Calculated properties

[DFT-r2SCAN] Ca4 Cl1 F1 N2 (space group R-3m): ΔH_f = -2.04 eV per atom
[SevenNet-0+D3(BJ) (machine-learned potential)] S2 Se4 Sn3 (space group C2/m), 2D sheet, 2 layers: cleavage energy E_cl = 0.32 J/m²
[HISS] Ba2SrFe3O9 (barium strontium iron oxide) (space group P-3m1): highest spin magnetic moment among all atomic sites = 3.852 μ_B
[r2SCAN+rVV10] MgZr4Te8 (magnesium zirconium telluride) (space group C2/m): V_zz(Mg) = -0.64 ×10²¹ V/m², EFG asymmetry parameter η at the Mg site = 0.03, modulus of the magnesium nuclear quadrupole coupling e²Qq/h = 3.08 MHz, highest zero-field quadrupole resonance frequency of the Mg nuclei = 0.924 MHz
[DFT-r2SCAN] Pd8Si2S (space group C2/m): unscreened Drude ħω_p = 3.98 eV, smallest principal value of unscreened ħω_p = 3.01 eV, lowest plasmon energy = 17.22 eV, −ε′/ε″ (633 nm) = 0.08, solar energy absorption of an opaque layer = 42 %, visible light transmittance of a 10 nm film = 26 %
[DFT-r2SCAN] MgCoSi (space group P4/nmm): unscreened Drude ħω_p = 4.94 eV, smallest principal value of unscreened ħω_p = 4.77 eV, lowest plasmon energy = 17.98 eV, −ε′/ε″ (633 nm) = 0.19, solar energy absorption of an opaque layer = 45 %, visible light transmittance of a 10 nm film = 36 %
[r2SCAN+rVV10] C7H6S5 (space group P-1): distance between the nearest carbon and hydrogen atoms = 1.09 Å, smallest carbon–carbon separation d_min = 1.35 Å, distance between the nearest carbon and sulfur atoms = 1.65 Å
[DFT-r2SCAN] MgTi4N5 (magnesium titanium nitride) (space group Immm): shear modulus = 201 GPa, tensile modulus = 482 GPa, Poisson's ratio = 0.20, D_calc = 4.99 g cm⁻³, bulk modulus = 268 GPa, universal anisotropy index A^U = 0.01
[r2SCAN+rVV10] Tl2CmP2S7 (space group C2/m): volume = 24.9 Å³/atom
[DFT-r2SCAN] Ag3CuO2 (silver copper oxide) (space group R-3m), (10-11) slab, terminated by a half layer of Ag over O, from the bulk band edges: E_vac − E_VBM = 5.59 eV
[r2SCAN+U] MnHfO3 (manganese hafnium oxide) (space group R-3), at 300 K: lattice component of thermal conductivity (κ_l) = 6.5 W m-1 K-1, κ_lat without phonon-isotope scattering = 6.5 W m-1 K-1, κ_ph with boundary scattering for 100 nm grains = 3.7 W m-1 K-1, lattice contribution to the thermal diffusivity = 2.4 mm²/s, constant-volume heat capacity = 2.71 MJ/(m³ K), heat-capacity-weighted anharmonic phonon linewidth as a percentage of frequency = 2.5
[DFT-r2SCAN] La-Ag compound La2Ag (space group I4/mmm): V_zz(La) = 2.19 ×10²¹ V/m², EFG asymmetry parameter η at the La site = 0.00, modulus of the lanthanum nuclear quadrupole coupling e²Qq/h = 10.9 MHz, highest zero-field quadrupole resonance frequency of the La nuclei = 2.34 MHz, V_zz(Ag) = -3.98 ×10²¹ V/m², EFG asymmetry parameter η at the Ag site = 0.00